Compound, Space group, Method, Result
Ti4C2AsTe, P-6m2, r²SCAN, average QTAIM atomic volume of Ti 9.3 Å3; average QTAIM atomic volume of C 14.4 Å3; average QTAIM atomic volume of As 21.8 Å3; average QTAIM atomic volume of Te 25.6 Å3
CaNiCuGa2, No. 119, r²SCAN, average QTAIM atomic volume of Ca 13.8 Å3; average QTAIM atomic volume of Ni 16.9 Å3; average QTAIM atomic volume of Cu 16.5 Å3; average QTAIM atomic volume of Ga 19.3 Å3
BaAs3, C2/m, r2SCAN+rVV10, average QTAIM atomic volume of Ba 27.2 Å3; average QTAIM atomic volume of As 27.5 Å3
B2 MgAu, -, r²SCAN, average QTAIM atomic volume of Mg 5.7 Å3; average QTAIM atomic volume of Au 29.3 Å3
Sr2CoOsO6, No. 2, r2SCAN+U, average QTAIM atomic volume of Sr 15.7 Å3; average QTAIM atomic volume of Co 8.5 Å3; average QTAIM atomic volume of Os 9.8 Å3; average QTAIM atomic volume of O 12.2 Å3
AgGa7, No. 225, r²SCAN, average QTAIM atomic volume of Ag 18.7 Å3; average QTAIM atomic volume of Ga 17.4 Å3
MgRh2Bi, No. 139, r²SCAN, average QTAIM atomic volume of Mg 5.5 Å3; average QTAIM atomic volume of Rh 20.6 Å3; average QTAIM atomic volume of Bi 20.5 Å3
MgAu4Al2, P63/mmc, r²SCAN, average QTAIM atomic volume of Mg 5.8 Å3; average QTAIM atomic volume of Au 24.8 Å3; average QTAIM atomic volume of Al 6.8 Å3
Ca2IrPt3Ge4, No. 115, r²SCAN, average QTAIM atomic volume of Ca 13.2 Å3; average QTAIM atomic volume of Ir 22.1 Å3; average QTAIM atomic volume of Pt 24.0 Å3; average QTAIM atomic volume of Ge 15.8 Å3
HgSnAs2, No. 122, r2SCAN+rVV10, average QTAIM atomic volume of Hg 28.2 Å3; average QTAIM atomic volume of Sn 25.5 Å3; average QTAIM atomic volume of As 29.4 Å3
AgGaP2S6, No. 61, r2SCAN+rVV10, average QTAIM atomic volume of Ag 20.9 Å3; average QTAIM atomic volume of Ga 12.4 Å3; average QTAIM atomic volume of P 11.1 Å3; average QTAIM atomic volume of S 28.4 Å3
MgTa3Ru4, Pmmm, r²SCAN, average QTAIM atomic volume of Mg 5.0 Å3; average QTAIM atomic volume of Ta 13.4 Å3; average QTAIM atomic volume of Ru 19.6 Å3